DFT results

DFT (r2SCAN) gives orthorhombic Sr₂Au₅Zn₅ [Pmmm] an E above hull of 39 meV per atom, a cohesive energy of the solid of 2.82 eV atom⁻¹, a density of states at the Fermi level of 0.35 per eV per atom, a γ_bare of 9.8 mJ/(mol K²), a calculated density of 10.43 g/cm^3 and a formation energy per atom including spin-orbit coupling of -0.492 eV atom⁻¹.